AlGe12 (space group P-43m), non-spin-polarized
functional: r2SCAN meta-GGA
calculated density: 5.05 g/cm3
cohesive energy of the solid: 3.83 eV/atom
DOS(EF): 0.081 per eV per atom

Lu2Hf3 (space group Cmcm)
functional: r2SCAN meta-GGA
calculated density: 11.94 g/cm3
ΔE vs. competing phases: 36 meV atom⁻¹
cohesive energy of the solid: 5.51 eV/atom
DOS(EF): 0.94 per eV per atom

Ba2S3 (space group I4_1md)
functional: r²SCAN+rVV10
calculated density: 4.33 g/cm3
ΔE vs. competing phases: 39 meV atom⁻¹
cohesive energy of the solid: 4.69 eV/atom
measured: density = 4.13 g/cm³ (single crystal, X-ray density, X-ray diffraction)

LaOS (space group Cmce)
functional: r2SCAN meta-GGA
calculated density: 5.29 g/cm3
ΔE vs. competing phases: -4 meV atom⁻¹
cohesive energy of the solid: 6.13 eV/atom

non-crystalline Ge0.45Se0.37Sb0.18
functional: r²SCAN+rVV10
remark: a learned potential made the glass
mass density (ρ): 5.134 g/cm3
Young's modulus: 35.885 GPa
average coordination number: 3.143
average bond distance: 2.546 angstrom
formation energy E_f: -0.040 eV/atom

Rb3NaBaW3O12 (space group Ia-3)
functional: r2SCAN meta-GGA
calculated density: 5.06 g/cm3
cohesive energy of the solid: 5.65 eV/atom

non-crystalline Al0.84Ta0.16O1.66
functional: r²SCAN+rVV10
remark: a learned potential made the glass
mass density (ρ): 4.439 g/cm3
Young's modulus: 158.717 GPa
cation coordination number (mean): 4.961
average bond distance: 1.856 angstrom
formation energy E_f: -3.188 eV/atom

Sc12Ni5In (space group Immm)
functional: r2SCAN meta-GGA
calculated density: 4.44 g/cm3
ΔE vs. competing phases: -5 meV atom⁻¹
cohesive energy of the solid: 4.47 eV/atom
DOS(EF): 0.93 per eV per atom

HfAu2 (space group I4/mmm), non-spin-polarized
functional: r2SCAN meta-GGA
calculated density: 17.27 g/cm3
cohesive energy of the solid: 5.00 eV/atom
DOS(EF): 0.533 per eV per atom

Tm3S2 (space group R-3m)
functional: r2SCAN meta-GGA
calculated density: 8.37 g/cm3
DOS(EF): 0.52 per eV per atom

CuV2Te4 (space group Pm)
functional: r²SCAN+rVV10
calculated density: 6.52 g/cm3
ΔE vs. competing phases: 46 meV atom⁻¹
cohesive energy of the solid: 3.83 eV/atom
DOS(EF): 0.42 per eV per atom

non-crystalline Hf0.82W0.18O2.18
functional: r²SCAN+rVV10
remark: a learned potential made the glass
mass density (ρ): 8.343 g/cm3
Young's modulus: 108.169 GPa
cation coordination number (mean): 6.105
average bond distance: 2.060 angstrom
formation energy E_f: -3.369 eV/atom

Ga3Br5 (space group Cc)
functional: r²SCAN+rVV10
calculated density: 3.94 g/cm3
ΔE vs. competing phases: 35 meV atom⁻¹
cohesive energy of the solid: 2.81 eV/atom

NiF3 (space group C2/c)
functional: r²SCAN+U
calculated density: 4.50 g/cm3
ΔE vs. competing phases: 18 meV atom⁻¹
DOS(EF): 0.03 per eV per atom

LiVO3 (lithium metavanadate) (space group P2_1)
functional: r2SCAN meta-GGA
calculated density: 2.53 g/cm3
ΔE vs. competing phases: 47 meV atom⁻¹
cohesive energy of the solid: 5.42 eV/atom
measured: LiVO3 (C2/c): density = 3.005 g/cm³ (single crystal, Archimedes)

Na4Ge2Te5 (space group P-1)
functional: r²SCAN+rVV10
calculated density: 4.34 g/cm3
ΔE vs. competing phases: -24 meV atom⁻¹
cohesive energy of the solid: 2.98 eV/atom

amorphous Ge50Sb10Sn5Te35
functional: r²SCAN+rVV10
remark: a learned potential made the glass
mass density (ρ): 5.63 g/cm3

Sc2TeO6 (scandium tellurate) (space group P321)
functional: r2SCAN meta-GGA
calculated density: 4.88 g/cm3
ΔE vs. competing phases: -77 meV atom⁻¹
cohesive energy of the solid: 5.74 eV/atom

NbZr2TiN4 (space group Pmm2)
functional: r2SCAN meta-GGA
calculated density: 7.080 g/cm3
mean nearest-neighbor separation: 2.195 angstrom
lattice parameter a: 3.151 angstrom
b lattice parameter: 4.475 angstrom
lattice constant c: 6.307 angstrom
⟨dNN⟩ (Nb site, 6-fold coordination): 2.229 angstrom

Ga7Al24RuN32 (space group Cm)
functional: r2SCAN meta-GGA
calculated density: 4.09 g/cm3
ΔE vs. competing phases: 63 meV atom⁻¹
cohesive energy of the solid: 5.45 eV/atom

non-crystalline Se0.41Ge0.35As0.24
functional: r²SCAN+rVV10
remark: a learned potential made the glass
mass density (ρ): 4.645 g/cm3
Young's modulus: 26.831 GPa
average coordination number: 2.947
average bond distance: 2.442 angstrom
formation energy E_f: -0.079 eV/atom

Mn3TiN3 (space group P4/nmm)
functional: r2SCAN meta-GGA
calculated density: 5.89 g/cm3
ΔE vs. competing phases: 7 meV atom⁻¹
cohesive energy of the solid: 5.07 eV/atom
DOS(EF): 0.33 per eV per atom

FeNb5O14 (space group P-1)
functional: r2SCAN meta-GGA
calculated density: 4.61 g/cm3
ΔE vs. competing phases: 35 meV atom⁻¹
cohesive energy of the solid: 6.54 eV/atom

Cs3Ta2As4O12Cl (space group P-3)
functional: r2SCAN meta-GGA
calculated density: 4.67 g/cm3
ΔE vs. competing phases: 52 meV atom⁻¹
cohesive energy of the solid: 5.00 eV/atom

Na2UO4 (sodium monouranate) (space group P2/m)
functional: r²SCAN+rVV10
calculated density: 5.26 g/cm3
ΔE vs. competing phases: 52 meV atom⁻¹
cohesive energy of the solid: 5.59 eV/atom
measured: Na2UO4 (phase not stated): density = 5.51 g/cm³

SrHfS3 (strontium hafnium sulfide) (space group C2/m)
functional: r²SCAN+rVV10
calculated density: 4.98 g/cm3
cohesive energy of the solid: 5.52 eV/atom

MoPd2Ir (space group Cmcm)
functional: r2SCAN meta-GGA
calculated density: 14.12 g/cm3
mean nearest-neighbor separation: 2.660 angstrom
lattice parameter a: 5.401 angstrom
b lattice parameter: 9.719 angstrom
lattice constant c: 4.488 angstrom
average bond length from Ir to its 12 closest atoms: 2.751 angstrom

Zr6Pd2Zn (space group I4/mmm)
functional: r2SCAN meta-GGA
calculated density: 7.58 g/cm3
cohesive energy of the solid: 5.27 eV/atom
DOS(EF): 0.589 per eV per atom

amorphous Fe69Zr13Ni11B7
functional: r2SCAN meta-GGA
remark: a learned potential made the glass
mass density (ρ): 7.51 g/cm3

LuPd2Cu2 (space group Cmmm)
functional: DFT (PBEsol)
calculated density: 11.55 g/cm3
ΔE vs. competing phases: 56 meV atom⁻¹
DOS(EF): 0.28 per eV per atom

Ba2Ir3CuSn4 (space group P-4m2)
functional: r2SCAN meta-GGA
calculated density: 9.82 g/cm3

V7Ni (space group Im-3m)
functional: r2SCAN meta-GGA
calculated density: 6.71 g/cm3